First-principles data

BaSrMgWO6 (P4/nmm)
functional: DFT (r2SCAN)
volume of the conventional unit cell (20 atoms): 256.8 Å³
volume per atom: 12.84 Å³

LiLaAl2B6 (I4/mmm)
functional: DFT (PBE)
volume of the conventional unit cell (Z = 4): 502.8 Å³

Cs2PoBr6 (Fm-3m)
functional: r2SCAN+SOC
volume of the unit cell: 1391 Å³
number of formula units Z: 4

BaSrCaS3 (C2/m)
functional: r2SCAN+D4
cell volume (Z = 4): 663.1 Å³

Nb2WSi6 (C222)
functional: WC
unit cell volume (Z = 2): 253.6 Å³

InGaO (P63/mmc)
functional: DFT (r2SCAN)
unit cell volume (12 atoms): 229.6 Å³

KCu2I3 (Cmc21)
functional: r2SCAN+rVV10
unit cell volume (24 atoms): 817.4 Å³
volume per atom: 34.06 Å³

Ni2Cu2In3Sn (Pmm2)
functional: DFT (PBE)
cell volume V: 140.1 Å³
number of atoms in the cell: 8

Ni12HgAl3 (P4/mmm)
functional: PET-OMat-S (machine-learned potential)
unit cell volume (Z = 1): 187.7 Å³
volume per atom: 11.73 Å³

Sr2AuC (Cmcm)
functional: DFT-LDA
cell volume: 373.3 Å³
number of formula units Z: 4

W2GeP (P4mm)
functional: HSEsol
cell volume V (Z = 1): 56.45 Å³

AuI (P42/ncm)
functional: SCAN
conventional cell volume (Z = 4): 267.0 Å³

NbSn4S8Se2 (C2/m)
functional: r2SCAN+D3(BJ)
unit cell volume: 695.0 Å³
number of formula units Z: 2

GdAgTi2O6 (Pmc21)
functional: DFT (r2SCAN)
unit cell volume: 227.4 Å³
number of formula units Z: 2
volume per atom: 11.37 Å³

Cd3Zn4SSe6 (Cm)
functional: hybrid DFT (HSE06)
unit-cell volume: 699.2 Å³
number of atoms in the cell: 28
volume per atom: 24.97 Å³

CaNiSi3 (I4mm)
functional: SevenNet-0 (machine-learned potential)
conventional cell volume: 163.0 Å³
number of atoms in the cell: 10